r²SCAN predicts that TiO(SO4)·H2O [#19] has a m*_DOS (electrons) of 8.3 m₀, a conduction band effective density of states Nc at 300 K of 6e+20 cm^-3, a spacing of the two lowest CBs of 0.00 eV, a hole effective mass of 2.2 m₀, an effective hole mass for density of states calculations of 6.4 m₀ and a valence-band effective DOS at 300 K of 4e+20 cm^-3. r2SCAN+SOC gives NbCu2Al3 [#123] (in the NbPd2Al3 lattice) a density of states N(E) averaged over approximately EF ± 0.2 eV of 0.375 states/eV per atom. r²SCAN gives Nb2Co5Ni [#65] an average bond length from Ni to its 12 closest atoms of 2.586 Å. r²SCAN predicts that Zn4PtO5 [#131] has a cell volume per atom of 12.0 A^3/atom.